We ran r²SCAN on hexagonal NaLiCO3 [#189] and found that its mass density is 2.26 g/cm^3, its energy relative to competing phases is 13 meV atom⁻¹ and its cohesive energy per atom is 5.07 eV atom⁻¹.